Simulation summary

- Cu2MnO4Sn (No. 12): r2SCAN+U shear modulus 38 GPa, Young's modulus 104 GPa